compound & space group & method & result \\
\hline
HfTe & I41md & DFT (r2SCAN) & volume of the conventional unit cell (Z = 4) 187.9 Å³ \\
Ag2HgGeSeTe3 & #8 & PET-MAD-S 1.6 (machine-learned potential) & cell volume 492.8 Å³; number of formula units Z 2 \\
CsBeAs & P-6m2 & MACE-MPA-0 (machine-learned potential) & volume of the conventional unit cell 81.08 Å³; number of formula units Z 1; volume per atom 27.03 Å³ \\
Ni4Au & #71 & DFT-PBEsol & unit cell volume (Z = 2) 117.8 Å³; volume per atom 11.78 Å³ \\
Sn2ReWS6Se2 & #8 & rev-vdW-DF2 & conventional cell volume 511.4 Å³; number of formula units Z 2 \\
Cs3SrPb2Cl9 & #164 & DFT-PBEsol & volume of the conventional unit cell 532.8 Å³; number of atoms in the cell 15 \\
CaLaRu2Sn2 & P4mm & DFT (LDA) & volume of the unit cell 139.1 Å³; number of atoms in the cell 6 \\
spinel-type mercuric potassium cyanide & - & rVV10 & conventional cell volume (Z = 8) 2084 Å³; volume per atom 23.68 Å³ \\
BaCu2As2 & I4/mmm & DFT (r2SCAN) & cell volume V 207.8 Å³; number of formula units Z 2 \\
Bi2Sn3Te6 & R-3m & r2SCAN+rVV10 & unit cell volume (hexagonal axes) 1096 Å³; number of atoms in the cell 33; volume per atom 33.20 Å³ \\
LiAl2TaO6 & #58 & DFT-PBEsol & volume of the conventional unit cell 196.1 Å³; number of atoms in the cell 20; volume per atom 9.807 Å³ \\
Fe3RuP4 & C2 & PET-OMat-S (machine-learned potential) & cell volume V 195.1 Å³; number of atoms in the cell 16 \\
BaCaAg2 & #123 & DFT (r2SCAN) & unit cell volume 117.2 Å³; number of atoms in the cell 4 \\
TiO2 & Pbcn & DFT (r2SCAN) & cell volume V (Z = 8) 246.7 Å³ \\
KLiSi10O21 & P2/c & r2SCAN+rVV10 & conventional cell volume 860.6 Å³; number of formula units Z 2 \\
PbMg7Al8O8N8 & #1 & hybrid DFT (HSE06) & unit cell volume 366.4 Å³; number of formula units Z 1 \\